Simulation summary

## SrLaGaO<sub>4</sub> (strontium lanthanum gallate) [P2<sub>1</sub>2<sub>1</sub>2<sub>1</sub>, no. 19]
DFT (r2SCAN) results
volume of the conventional unit cell: 415.2 Å³
number of atoms in the cell: 28

## orthorhombic GeS [Pnma]
DFT-LDA results
volume of the unit cell (Z = 4): 150.9 Å³
volume per atom: 18.86 Å³